| Crystal | Space group | Method | Colour CIELAB (L*) | Colour CIELAB (a*) | Colour CIELAB (b*) | Colour CIELAB (C*) |
|---|---|---|---|---|---|---|
| La4SnSbTe2 | P2/m | r2SCAN+rVV10 | 66 | -3 | 2 | 3 |
| WMnIr2 | I4/mmm | DFT-r2SCAN | 81 | -1 | -1 | 1 |
| Au1 In1 Sc2 | Fm-3m, cubic | DFT-r2SCAN | 71 | -3 | 2 | 3 |
| Sc5Rh2 | C2/c | DFT-r2SCAN | 75 | 3 | 7 | 8 |